Simulation summary

| formula | space group | case | theory | remark | result |
|---|---|---|---|---|---|
| sinoite (Si₂N₂O) | - | B_{Si}-P_{Si} associate | r2SCAN meta-GGA | - | binding energy (positive if they attract) (B_Si(0) + P_Si(+1) → B_Si–P_Si(+1)) 0.31 eV; binding energy (positive if they attract) (B_Si(-1) + P_Si(+1) → B_Si–P_Si(0)) 1.08 eV; binding energy (positive if they attract) (B_Si(-1) + P_Si(-1) → B_Si–P_Si(-2)) -0.11 eV |
| monoclinic HfO₂ | - | Ba_{Hf}-La_{Hf} associate | HSE06 hybrid DFT | - | binding energy (positive if they attract) (Ba_Hf(-2) + La_Hf(-1) → Ba_Hf–La_Hf(-3)) -0.11 eV |
| monoclinic ZrO₂ | - | Cl_{O}-Nb_{Zr} associate | r2SCAN meta-GGA | - | binding energy (positive if they attract) (Cl_O(+1) + Nb_Zr(+1) → Cl_O–Nb_Zr(+2)) -0.21 eV; binding energy (positive if they attract) (Cl_O(+1) + Nb_Zr(0) → Cl_O–Nb_Zr(+1)) 0.22 eV; binding energy (positive if they attract) (Cl_O(+1) + Nb_Zr(-1) → Cl_O–Nb_Zr(0)) 0.72 eV; binding energy (positive if they attract) (Cl_O(0) + Nb_Zr(-1) → Cl_O–Nb_Zr(-1)) 0.60 eV; binding energy (positive if they attract) (Cl_O(-1) + Nb_Zr(-1) → Cl_O–Nb_Zr(-2)) 0.45 eV |
| rutile GeO2 | P42/mnm | vacancy of Ge next to interstitial H | HSE06 hybrid DFT | v_Ge–H_i can rearrange into a lower defect; v_Ge(-4) may not be converged; v_Ge can rearrange into a lower defect | binding energy (positive if they attract) (Fermi level at the conduction band's bottom) 3.46 eV |
| 4H-SiC | - | Be_{Si}-P_{Si} associate | r2SCAN meta-GGA | - | binding energy (positive if they attract) (Be_Si(-1) + P_Si(+1) → Be_Si–P_Si(0)) 0.58 eV; binding energy (positive if they attract) (Be_Si(-2) + P_Si(+1) → Be_Si–P_Si(-1)) 0.99 eV |
| CuAu-I ordered In₀.₅Ga₀.₅As | #115 | Si_{Ga}-Va_{In} associate, long-range-ordered alloy | HSE06 hybrid DFT | Si_Ga–v_In(-2) can rearrange into a lower defect; Si_Ga–v_In can rearrange into a lower defect; v_In can rearrange into a lower defect | binding energy (positive if they attract) (Fermi level at the conduction band's bottom) 0.81 eV |
| α-Al2O3 | R-3c | Ca on Al's site next to Ca on Al's site | r2SCAN meta-GGA | the host may rearrange around Ca_Al–Ca_Al(+2) | binding energy (positive if they attract) (Ca_Al(+1) + Ca_Al(+1) → Ca_Al–Ca_Al(+2)) 0.11 eV |
| CaF2 | Fm-3m | Y on Ca's site next to a vacancy of Ca | HSE06 hybrid DFT | the host may rearrange around v_Ca(0) | binding energy (positive if they attract) (between neutral defects) 7.98 eV |
| Si | - | Sb_{Si}-Niᵢ associate | r2SCAN meta-GGA | - | binding energy (positive if they attract) (Sb_Si(+1) + Ni_i(0) → Sb_Si–Ni_i(+1)) -0.15 eV |
| GaN | - | Cd_{Ga}-Sc_{Ga} associate | HSE06 hybrid DFT | - | binding energy (positive if they attract) (Cd_Ga(0) + Sc_Ga(0) → Cd_Ga–Sc_Ga(0)) 0.04 eV; binding energy (positive if they attract) (Cd_Ga(-1) + Sc_Ga(0) → Cd_Ga–Sc_Ga(-1)) 0.06 eV |
| cubic Sc₂O₃ | - | N_{O}-Va_{O} associate | PBE0 | - | binding energy (positive if they attract) (N_O(+2) + v_O(+2) → N_O–v_O(+4)) -0.53 eV; binding energy (positive if they attract) (N_O(0) + v_O(+2) → N_O–v_O(+2)) 0.29 eV; binding energy (positive if they attract) (N_O(-1) + v_O(+2) → N_O–v_O(+1)) 0.85 eV; binding energy (positive if they attract) (N_O(-1) + v_O(+1) → N_O–v_O(0)) 0.41 eV; binding energy (positive if they attract) (N_O(-1) + v_O(0) → N_O–v_O(-1)) 0.07 eV |
| zircon (ZrSiO₄) | - | N_{O}-Y_{Zr} associate | HSE06 hybrid DFT | N_O–Y_Zr(+4) may not be converged; the host may rearrange around N_O–Y_Zr(+4); N_O(+5) can rearrange into a lower defect; N_O(+5) may not be converged; the host may rearrange around N_O(+5) | binding energy (positive if they attract) (Fermi level at the valence band's top) 1.57 eV |
| A-La₂O₃ | - | Zr_{La}-Va_{La} associate | HSE06 hybrid DFT | the host may rearrange around Zr_La–v_La(-4); Zr_La–v_La(-4) may not be converged | binding energy (positive if they attract) (Zr_La(-1) + v_La(-3) → Zr_La–v_La(-4)) 0.04 eV |
| ZnO | - | S_{O}-Si_{Zn} associate | r2SCAN meta-GGA | - | binding energy (positive if they attract) (S_O(0) + Si_Zn(+2) → S_O–Si_Zn(+2)) -0.66 eV |
| InGaZnO₄ | #10 | Mg_{Zn}-Sn_{Ga} associate, long-range-ordered alloy | PBE0 | - | binding energy (positive if they attract) (Mg_Zn(0) + Sn_Ga(+1) → Mg_Zn–Sn_Ga(+1)) -0.01 eV |
| Ge | - | P_{Ge}-Hᵢ associate | HSE06 hybrid DFT | - | binding energy (positive if they attract) (Fermi level at the valence band's top) -0.07 eV; binding energy (positive if they attract) (Fermi level at mid-gap) 0.68 eV; binding energy (positive if they attract) (Fermi level at the conduction band's bottom) 0.82 eV; binding energy (positive if they attract) (between neutral defects) 1.34 eV |
| cubic Y₂O₃ | - | Al_{Y}-Ca_{Y} associate | r2SCAN meta-GGA | - | binding energy (positive if they attract) (Al_Y(+1) + Ca_Y(-1) → Al_Y–Ca_Y(0)) 0.46 eV; binding energy (positive if they attract) (Al_Y(0) + Ca_Y(-1) → Al_Y–Ca_Y(-1)) 0.10 eV |
| β-Si₃N₄ | #176 | Ge_{Si}-Mg_{Si} associate | r2SCAN meta-GGA | Ge_Si–Mg_Si(-4) has rearranged away from the named sites; some electrons of Ge_Si–Mg_Si(-4) may be the host's own; Ge_Si–Mg_Si(-4) may not be converged | binding energy (positive if they attract) (Ge_Si(-2) + Mg_Si(-2) → Ge_Si–Mg_Si(-4)) -1.32 eV |
| HfZrO4 | Pc | Sr on Hf's site next to Y on Hf's site, an ordered alloy | PBE0 | - | binding energy (positive if they attract) (Sr_Hf(0) + Y_Hf(-1) → Sr_Hf–Y_Hf(-1)) 0.18 eV; binding energy (positive if they attract) (Sr_Hf(-2) + Y_Hf(-1) → Sr_Hf–Y_Hf(-3)) -0.36 eV |
| C | Fd-3m | Ge on C's site next to Si on C's site | HSE06 hybrid DFT | - | binding energy (positive if they attract) (Fermi level at the valence band's top) -2.29 eV; binding energy (positive if they attract) (Fermi level at mid-gap) -2.77 eV; binding energy (positive if they attract) (Fermi level at the conduction band's bottom) -2.77 eV; binding energy (positive if they attract) (between neutral defects) -2.77 eV |
| beta-Ga2O3 | C2/m | C on O's site next to C on O's site | r2SCAN meta-GGA | the host may rearrange around C_O(+2) | binding energy (positive if they attract) (C_O(0) + C_O(+2) → C_O–C_O(+2)) 3.61 eV |
| 2H-WS₂ | #194 | Nb_{W}-Va_{W} associate | r2SCAN meta-GGA | Nb_W–v_W(-3) may not be converged | binding energy (positive if they attract) (Nb_W(-1) + v_W(-2) → Nb_W–v_W(-3)) -0.65 eV |
| AlN | - | O_{N}-O_{N} associate | PBE0 | - | binding energy (positive if they attract) (O_N(+1) + O_N(+1) → O_N–O_N(+2)) -0.56 eV; binding energy (positive if they attract) (O_N(-1) + O_N(+1) → O_N–O_N(0)) 1.20 eV; binding energy (positive if they attract) (O_N(-1) + O_N(-1) → O_N–O_N(-2)) 0.57 eV |
| h-BN | P63/mmc | Be on B's site next to a vacancy of B | HSE06 hybrid DFT | Be_B–v_B(-4) may not be converged; Be_B–v_B can rearrange into a lower defect; v_B(-3) may not be converged; v_B can rearrange into a lower defect | binding energy (positive if they attract) (Be_B(-1) + v_B(-3) → Be_B–v_B(-4)) -1.49 eV |